With r²SCAN+rVV10, we obtain for SbO(PO$_{4}$) (No. 15) a mass density of 4.49 g/cc, a decomposition energy (negative if stable) of -106 meV per atom and an energy of cohesion of 4.93 eV atom⁻¹.

With r2SCAN, we obtain for ordered Cu$_{3}$Sn$_{0.5}$Ge$_{0.5}$ (No. 123) a mass density of 9.000 g/cc, an avg. NN distance r$_{NN}$ of 2.602 angstrom, a lattice parameter along the a axis of 3.767 angstrom, a unit-cell edge length c of 7.444 angstrom and an average distance from the Sn site to its 12 nearest neighbors of 2.699 angstrom.

Calculations on TaMn$_{2}$Al$_{5}$ (No. 139) with r2SCAN yield a mass density of 6.09 g/cc, a decomposition energy (negative if stable) of 38 meV per atom, an energy of cohesion of 4.36 eV atom⁻¹ and a density of states at the Fermi level of 0.51 per eV per atom.

With r²SCAN+rVV10, we obtain for amorphous In$_{0.91}$Si$_{0.09}$O$_{1.54}$ (remark: a learned potential made the glass) a ρ of 6.520 g/cc, a Young's modulus E of 104.466 GPa, an average cation coordination number of 5.485, an average bond length of 2.123 angstrom and a formation energy of -1.900 eV atom⁻¹.

With r2SCAN, we obtain for Ba$_{2}$NbO$_{4}$ (No. 139) a mass density of 6.36 g/cc, a decomposition energy (negative if stable) of 5 meV per atom, an energy of cohesion of 6.13 eV atom⁻¹ and a density of states at the Fermi level of 0.29 per eV per atom.

With r2SCAN, we obtain for Na7Pr16InAlRu7O48 (P-1) a mass density of 6.45 g/cc and a decomposition energy (negative if stable) of 25 meV per atom.

Calculations on Ti$_{2}$CdN (No. 63) with r2SCAN yield a mass density of 6.543 g/cc, an avg. NN distance r$_{NN}$ of 2.216 angstrom, a lattice parameter along the a axis of 3.028 angstrom, a unit-cell parameter b of 17.45 angstrom, a unit-cell edge length c of 4.267 angstrom and an average distance from the Ti site to its first coordination shell of 2.090 angstrom.

With PBEsol, we obtain for ordered In$_{0.25}$Al$_{0.75}$Bi (No. 156) a mass density of 6.408 g/cc, an avg. NN distance r$_{NN}$ of 2.772 angstrom, a lattice parameter along the a axis of 4.544 angstrom, a unit-cell edge length c of 14.95 angstrom and an average distance from the Bi site to its 4 nearest neighbors of 2.791 angstrom.

Calculations on La$_{5}$Ni$_{2}$Ga$_{3}$ (No. 63) with r2SCAN yield a mass density of 6.81 g/cc.

With r²SCAN+rVV10, we obtain for amorphous hafnium zirconium aluminum oxynitride (Zr/(Hf+Zr+Al) = 0.34, Al/(Hf+Zr+Al) = 0.16, N/(N+O) = 0.23) (remark: a learned potential made the glass) a ρ of 7.47 g/cc.

Calculations on calcium magnesium nitride (No. 164) with r2SCAN yield a mass density of 2.96 g/cc, a decomposition energy (negative if stable) of -48 meV per atom and an energy of cohesion of 4.00 eV atom⁻¹.

Calculations on Ra$_{6}$Bi$_{2}$O$_{11}$ (No. 82) with r2SCAN yield a mass density of 8.48 g/cc, a decomposition energy (negative if stable) of 27 meV per atom and an energy of cohesion of 4.50 eV atom⁻¹.

With r2SCAN, we obtain for MgHfAl (No. 59) a mass density of 6.34 g/cc, a decomposition energy (negative if stable) of 35 meV per atom, an energy of cohesion of 4.17 eV atom⁻¹ and a density of states at the Fermi level of 0.48 per eV per atom.

With PBEsol, we obtain for MgAg2SiTe3S (P1) a mass density of 5.127 g/cc, an avg. NN distance r$_{NN}$ of 2.433 angstrom, a lattice parameter along the a axis of 6.109 angstrom, a unit-cell parameter b of 6.116 angstrom, a unit-cell edge length c of 7.241 angstrom and an average distance from the Mg site to its first coordination shell of 2.452 angstrom.

Calculations on Ba$_{2}$La$_{4}$CuPtO$_{10}$ (No. 65) with r²SCAN+U yield a mass density of 7.42 g/cc and a decomposition energy (negative if stable) of 0 meV per atom.

Calculations on Li2AgSb (Cmcm) with r²SCAN+rVV10 yield a mass density of 4.95 g/cc, a decomposition energy (negative if stable) of 49 meV per atom and an energy of cohesion of 2.74 eV atom⁻¹.